Formula  Symmetry  Theory  Remark  Electronic EO coefficient r33^el [pm/V]  Electronic EO coefficient r11^el [pm/V]  Electronic EO coefficient r13^el [pm/V]  Electronic EO coefficient r41^el [pm/V]  Electronic EO coefficient r51^el [pm/V]  Electronic EO coefficient r22^el [pm/V]
CsCd(NO2)3  R3  r2SCAN meta-GGA  signs depend on the cell's orientation  3.06  -0.25  0.98  0.00  0.98  0.18